TaS₄ [C2/c] | r2SCAN+rVV10 | Ta-site V_zz -10.4 ×10²¹ V/m² | tantalum electric field gradient (EFG) asymmetry parameter 0.46 | modulus of the tantalum nuclear quadrupole coupling e²Qq/h 800 MHz | highest Ta NQR frequency 168 MHz
Ni₂IrPdSi₂ [P4mm] | r²SCAN | Ni-site V_zz 1.93 ×10²¹ V/m² | nickel electric field gradient (EFG) asymmetry parameter 0.41 | modulus of the nickel nuclear quadrupole coupling e²Qq/h 7.56 MHz | highest Ni NQR frequency 3.88 MHz | Pd-site V_zz -4.88 ×10²¹ V/m² | palladium electric field gradient (EFG) asymmetry parameter 0.00
Ba₄MnTa₃O₁₂ [Im3̄m] | r2SCAN+U | Ba-site V_zz -1.49 ×10²¹ V/m² | barium electric field gradient (EFG) asymmetry parameter 0.00 | modulus of the barium nuclear quadrupole coupling e²Qq/h 8.48 MHz | highest Ba NQR frequency 4.24 MHz | Mn-site V_zz 0.00 ×10²¹ V/m² | Ta-site V_zz -42.3 ×10²¹ V/m²
Ti₂Pd₅Cu [I4/mmm] | r²SCAN | Ti-site V_zz -1.32 ×10²¹ V/m² | titanium electric field gradient (EFG) asymmetry parameter 0.80 | modulus of the titanium nuclear quadrupole coupling e²Qq/h 7.88 MHz | highest Ti NQR frequency 1.57 MHz | Cu-site V_zz -3.59 ×10²¹ V/m² | copper electric field gradient (EFG) asymmetry parameter 0.00
C₁₃H₁₈O₂S₅ [C2/c] | r2SCAN+rVV10 | O-site V_zz -14.2 ×10²¹ V/m² | oxygen electric field gradient (EFG) asymmetry parameter 0.14 | modulus of the oxygen nuclear quadrupole coupling e²Qq/h 8.82 MHz | highest O NQR frequency 2.64 MHz
ZnFeSnF6 [C2] | r2SCAN+U | Zn-site V_zz 2.92 ×10²¹ V/m² | zinc electric field gradient (EFG) asymmetry parameter 0.28 | modulus of the zinc nuclear quadrupole coupling e²Qq/h 8.62 MHz | highest Zn NQR frequency 2.55 MHz | Fe-site V_zz 15.9 ×10²¹ V/m² | iron electric field gradient (EFG) asymmetry parameter 0.10
Cs₂ReF₆ [P3̄m1] | r²SCAN | Cs-site V_zz 0.34 ×10²¹ V/m² | cesium electric field gradient (EFG) asymmetry parameter 0.01 | modulus of the cesium nuclear quadrupole coupling e²Qq/h 0.028 MHz | highest Cs NQR frequency 0.006 MHz | Re-site V_zz 5.50 ×10²¹ V/m² | rhenium electric field gradient (EFG) asymmetry parameter 0.00
Rh₂GeAs [Pmc2₁] | r²SCAN | Ge-site V_zz -8.28 ×10²¹ V/m² | germanium electric field gradient (EFG) asymmetry parameter 0.96 | modulus of the germanium nuclear quadrupole coupling e²Qq/h 39.3 MHz | highest Ge NQR frequency 6.02 MHz | As-site V_zz -8.33 ×10²¹ V/m² | arsenic electric field gradient (EFG) asymmetry parameter 0.90